Task: estimate the HSE12s result for orthorhombic intermetallic NbTa<sub>5</sub>Mo<sub>6</sub> (Immm, orthorhombic) (at 9 GPa).
Answer: density of states N(E) averaged over approximately E<sub>F</sub> ± 0.4 eV 0.619 states/eV per atom